PBEsol+DMFT gives Pt3Nb2Ta in P4/mmm, #123 an electronic specific heat coefficient Cel/T of 8.196 mJ/(mol K²).
PBEsol+DMFT predicts that alpha-AuTi (-1% biaxial strain in the (001) plane) has an electronic specific heat coefficient Cel/T of 2.890 mJ/(mol K²).